Computed values

crystal  space group  system  experimental value  theory  remark  result
Ag₂S  Cmcm  -  Ag2S (orthorhombic, P21/c): standard entropy 145.6 J/(mol K) (298.15 K)  r2SCAN, harmonic  relaxed again to a c axis 8% shorter than its try's  upper-to-lower edge frequency ratio of the lowest phonon band gap (r2SCAN, 1 if no gap) 1.67; zero-point vibrational energy (ZPVE) from the r2SCAN meta-GGA 23.1 meV atom⁻¹; lattice vibrational entropy (r2SCAN, T = 298 K) 144.3 J/(mol K)
stannite Cu₂CdSiTe₄  -  -  -  r2SCAN+rVV10, harmonic  -  upper-to-lower edge frequency ratio of the lowest phonon band gap (r2SCAN, 1 if no gap) 1.8; zero-point vibrational energy (ZPVE) from the r2SCAN meta-GGA 26.2 meV atom⁻¹; lattice vibrational entropy (r2SCAN, T = 298 K) 322.4 J/(mol K)
LaGaTe2  P21/m  element: Ga  -  r2SCAN+rVV10, harmonic  -  upper-to-lower edge frequency ratio of the lowest phonon band gap (r2SCAN, 1 if no gap) 1.14; zero-point vibrational energy (ZPVE) from the r2SCAN meta-GGA 18.5 meV atom⁻¹; lattice vibrational entropy (r2SCAN, T = 298 K) 182.8 J/(mol K); Ga phonon band center from r2SCAN 100 cm⁻¹; mean force constant of Ga (r2SCAN) 54 N/m; single-axis r.m.s. atomic displacement √⟨u²⟩ of Ga at T = 0 K (r2SCAN meta-GGA) 0.0573 Å
Sc5Ge4  Pnma  -  -  r2SCAN, harmonic  -  upper-to-lower edge frequency ratio of the lowest phonon band gap (r2SCAN, 1 if no gap) 1; zero-point vibrational energy (ZPVE) from the r2SCAN meta-GGA 32.8 meV atom⁻¹; lattice vibrational entropy (r2SCAN, T = 298 K) 281.7 J/(mol K)
CsCl-type FeCo  -  -  -  r2SCAN, harmonic  -  upper-to-lower edge frequency ratio of the lowest phonon band gap (r2SCAN, 1 if no gap) 1; zero-point vibrational energy (ZPVE) from the r2SCAN meta-GGA 43.6 meV atom⁻¹; lattice vibrational entropy (r2SCAN, T = 298 K) 48.0 J/(mol K)
V₅MoGe₂  P4̄m2  -  -  r2SCAN, harmonic  -  upper-to-lower edge frequency ratio of the lowest phonon band gap (r2SCAN, 1 if no gap) 1; zero-point vibrational energy (ZPVE) from the r2SCAN meta-GGA 39.3 meV atom⁻¹; lattice vibrational entropy (r2SCAN, T = 298 K) 212.8 J/(mol K)
MgBe₂Se₃  Cmc2₁  -  -  r2SCAN, harmonic  -  upper-to-lower edge frequency ratio of the lowest phonon band gap (r2SCAN, 1 if no gap) 1.26; zero-point vibrational energy (ZPVE) from the r2SCAN meta-GGA 50.4 meV atom⁻¹; lattice vibrational entropy (r2SCAN, T = 298 K) 152.4 J/(mol K)
ZrSnTe4  P2/m  -  -  r2SCAN+rVV10, harmonic  -  upper-to-lower edge frequency ratio of the lowest phonon band gap (r2SCAN, 1 if no gap) 1; zero-point vibrational energy (ZPVE) from the r2SCAN meta-GGA 18.5 meV atom⁻¹; lattice vibrational entropy (r2SCAN, T = 298 K) 282.0 J/(mol K); volumetric heat capacity at 298 K in the harmonic approximation (r2SCAN) 1.252 MJ/(m³·K)
diamond-cubic Ge  Fd-3m  -  standard entropy 31.09 J/(mol K) (cubic, 298.15 K)  r2SCAN, harmonic  -  upper-to-lower edge frequency ratio of the lowest phonon band gap (r2SCAN, 1 if no gap) 1; zero-point vibrational energy (ZPVE) from the r2SCAN meta-GGA 35.5 meV atom⁻¹; lattice vibrational entropy (r2SCAN, T = 298 K) 31.2 J/(mol K)
Ca3Ga3TaSi2O14  P321  -  -  r2SCAN, harmonic  -  upper-to-lower edge frequency ratio of the lowest phonon band gap (r2SCAN, 1 if no gap) 1.18; zero-point vibrational energy (ZPVE) from the r2SCAN meta-GGA 75.7 meV atom⁻¹; lattice vibrational entropy (r2SCAN, T = 298 K) 439 J/(mol K)
Co4NiBe3GeSi  R3m  -  -  r2SCAN, harmonic  -  upper-to-lower edge frequency ratio of the lowest phonon band gap (r2SCAN, 1 if no gap) 1.21; zero-point vibrational energy (ZPVE) from the r2SCAN meta-GGA 56.8 meV atom⁻¹; lattice vibrational entropy (r2SCAN, T = 298 K) 199 J/(mol K); volumetric heat capacity at 298 K in the harmonic approximation (r2SCAN) 3.54 MJ/(m³·K)
Ca₃Pd₂Zn₉  Immm  -  -  r2SCAN, harmonic  -  upper-to-lower edge frequency ratio of the lowest phonon band gap (r2SCAN, 1 if no gap) 1; zero-point vibrational energy (ZPVE) from the r2SCAN meta-GGA 25.0 meV atom⁻¹; lattice vibrational entropy (r2SCAN, T = 298 K) 536 J/(mol K)
Al₃V₈(BO₃)₁₁  R32  -  -  harmonic phonons (r2SCAN, with PBEsol+U's Born charges)  -  upper-to-lower edge frequency ratio of the lowest phonon band gap (r2SCAN, 1 if no gap) 1.12; zero-point vibrational energy (ZPVE) from the r2SCAN meta-GGA 105.6 meV atom⁻¹; lattice vibrational entropy (r2SCAN, T = 298 K) 622 J/(mol K); constant-volume heat capacity at 298 K (r2SCAN, harmonic approximation) 814 J/(mol K)
CuHg₂AlS₄  I4̄  -  -  r2SCAN, harmonic  -  upper-to-lower edge frequency ratio of the lowest phonon band gap (r2SCAN, 1 if no gap) 1.34; zero-point vibrational energy (ZPVE) from the r2SCAN meta-GGA 36.6 meV atom⁻¹; lattice vibrational entropy (r2SCAN, T = 298 K) 281.6 J/(mol K)
Cu₂ZnSiSe₂S₂  C2  element: Zn  -  r2SCAN, harmonic  -  upper-to-lower edge frequency ratio of the lowest phonon band gap (r2SCAN, 1 if no gap) 1.03; zero-point vibrational energy (ZPVE) from the r2SCAN meta-GGA 38.1 meV atom⁻¹; lattice vibrational entropy (r2SCAN, T = 298 K) 251.2 J/(mol K); Zn phonon band center from r2SCAN 139 cm⁻¹; mean force constant of Zn (r2SCAN) 93 N/m; single-axis r.m.s. atomic displacement √⟨u²⟩ of Zn at T = 0 K (r2SCAN meta-GGA) 0.04876 Å
FeBe3  Pm-3m  -  -  r2SCAN, harmonic  -  upper-to-lower edge frequency ratio of the lowest phonon band gap (r2SCAN, 1 if no gap) 1.39; zero-point vibrational energy (ZPVE) from the r2SCAN meta-GGA 81.8 meV atom⁻¹; lattice vibrational entropy (r2SCAN, T = 298 K) 50.0 J/(mol K)
alpha-Bi₄(P₂Se₆)₃  -  -  -  r2SCAN+rVV10, harmonic  -  upper-to-lower edge frequency ratio of the lowest phonon band gap (r2SCAN, 1 if no gap) 1.16; zero-point vibrational energy (ZPVE) from the r2SCAN meta-GGA 32.3 meV atom⁻¹; lattice vibrational entropy (r2SCAN, T = 298 K) 1075 J/(mol K)
Lu₂MgTaO₅N  P2₁  -  -  r2SCAN, harmonic  -  upper-to-lower edge frequency ratio of the lowest phonon band gap (r2SCAN, 1 if no gap) 1.09; zero-point vibrational energy (ZPVE) from the r2SCAN meta-GGA 65.3 meV atom⁻¹; lattice vibrational entropy (r2SCAN, T = 298 K) 203 J/(mol K)
BaBe2N2  I4/mcm  -  -  r2SCAN+rVV10, harmonic  -  upper-to-lower edge frequency ratio of the lowest phonon band gap (r2SCAN, 1 if no gap) 1.03; zero-point vibrational energy (ZPVE) from the r2SCAN meta-GGA 90.6 meV atom⁻¹; lattice vibrational entropy (r2SCAN, T = 298 K) 84.0 J/(mol K)
Cu₄Mn₁₃Al₁₁Te₃₂  P4̄  -  -  r2SCAN+rVV10, harmonic  -  upper-to-lower edge frequency ratio of the lowest phonon band gap (r2SCAN, 1 if no gap) 1.09; zero-point vibrational energy (ZPVE) from the r2SCAN meta-GGA 27.3 meV atom⁻¹; lattice vibrational entropy (r2SCAN, T = 298 K) 2388 J/(mol K)
LaCo₂Al₉  P6/mmm  -  -  r2SCAN, harmonic  -  upper-to-lower edge frequency ratio of the lowest phonon band gap (r2SCAN, 1 if no gap) 1.37; zero-point vibrational energy (ZPVE) from the r2SCAN meta-GGA 45.8 meV atom⁻¹; lattice vibrational entropy (r2SCAN, T = 298 K) 306 J/(mol K)
antifluorite Mg₂Ge  Fm3̄m  -  standard entropy 86.7 J/(mol K) (298 K)  r2SCAN, harmonic  -  upper-to-lower edge frequency ratio of the lowest phonon band gap (r2SCAN, 1 if no gap) 1; zero-point vibrational energy (ZPVE) from the r2SCAN meta-GGA 36.5 meV atom⁻¹; lattice vibrational entropy (r2SCAN, T = 298 K) 86.7 J/(mol K)
HgBeS₂  I4̄2d  -  -  r2SCAN, harmonic  -  upper-to-lower edge frequency ratio of the lowest phonon band gap (r2SCAN, 1 if no gap) 1.39; zero-point vibrational energy (ZPVE) from the r2SCAN meta-GGA 49.2 meV atom⁻¹; lattice vibrational entropy (r2SCAN, T = 298 K) 115.2 J/(mol K)
Li₁₂Mg₃Hf₂Zr₇N₁₈  C2/m  -  -  r2SCAN, harmonic  -  upper-to-lower edge frequency ratio of the lowest phonon band gap (r2SCAN, 1 if no gap) 1; zero-point vibrational energy (ZPVE) from the r2SCAN meta-GGA 75.0 meV atom⁻¹; lattice vibrational entropy (r2SCAN, T = 298 K) 638 J/(mol K)